## Ca3V2O7 (space group Cmc21)
r²SCAN+U results
volume: 11 Å³ per atom

## MgPt₂Zn₂Ga₂ intermetallic (space group R3̄m), neutral H in an interstitial position, supercell size: 28 atoms, reference: pure elements
r2SCAN results
defect formation energy: 0.8 eV

## CuNi2(PO4)2 (space group P21/c)
r²SCAN+U results
mean phonon frequency (Cu): 201 cm-1
mean phonon frequency (Ni): 214 cm-1
mean phonon frequency (P): 639 cm-1
mean phonon frequency (O): 531 cm-1

## CaAgSn₂ intermetallic (space group P4/mmm)
r2SCAN results
permittivity at 633 nm (ε1): -15
permittivity at 633 nm (ε2): 16

## La4Bi2S9 (space group Pnma)
HSE06 results
computed least direct gap: 1.70 eV
computed band gap with spin-orbit coupling: 1.65 eV
computed least direct gap with spin-orbit coupling: 1.65 eV

## Hg₂GeS₄ (space group I4̄2m)
r²SCAN+rVV10 results
energy above hull: 15 meV/atom
cohesive energy: 2.84 eV/atom
density: 5.78 g/cm³
formation energy with spin-orbit coupling: -0.302 eV/atom

## ScMgAg intermetallic (space group I4mm)
r2SCAN results
states at the Fermi level per eV per atom of its element (Sc 3d): 1.31
states at the Fermi level per eV per atom of its element (Ag 4d): 0.054

## PtTeCl₂ (space group P1̄), nanosheet, number of layers: 1
rVV10 results
cleavage energy: 0.4 J/m²

## NaCdAs (space group Pnma), holes
HSE06 + spin-orbit coupling results
Seebeck coefficient at 900 K (doping 1e+18 per cm³): -101 μV/K
Seebeck coefficient at 900 K (doping 1e+19 per cm³): 69 μV/K
Seebeck coefficient at 900 K (doping 1e+20 per cm³): 245 μV/K
Seebeck coefficient at 900 K (doping 1e+21 per cm³): 108 μV/K

## Y₂ScRhPd₂Sn₃ (space group Amm2)
r2SCAN results
field gradient Vzz (Rh): 9.95 ×10²¹ V/m²
field gradient's asymmetry (Rh): 0.10
field gradient Vzz (Pd): 13.8 ×10²¹ V/m²
field gradient's asymmetry (Pd): 0.14
quadrupole coupling size (Pd): 220 MHz
highest NQR line (Pd): 65.6 MHz

## TiNb2Mn3 (space group P4/mmm), -0.5% uniaxial strain along [100]
SevenNet-l3i5 (machine-learned potential) results
lowest optical phonon at the zone centre (negative if imaginary): 80.50 cm⁻¹

## PtRhCu₂ intermetallic (space group Cmmm), at the lattice parameters of PtAgCu₂
HSE06 results
net moment: 0.4 μB per atom

## barium indium selenide (BaIn₂Se₄) (space group Fddd), La substitutional on Ba, 8a position (0.12, 0.12, 0.12), optimal growth conditions for forming this defect
r²SCAN+rVV10 with HSE06 band edges results
remark: further charges may be stable
formation energy with Fermi level at valence band top (charge +1): -1.43 eV
formation energy with Fermi level at valence band top (charge -1): 3.69 eV

## Y3Rh9Si2Sb3 (space group P-62m)
r2SCAN results
states at Fermi level with spin-orbit coupling: 0.44 per eV per atom

## NbZnAl (space group Amm2)
r2SCAN results
interband ε2 (3 eV): 16
interband ε2 (5 eV): 13

## BaNi2Bi2 (space group C2/m)
r2SCAN results
permittivity at 633 nm (ε1): 1.5
permittivity at 633 nm (ε2): 9.6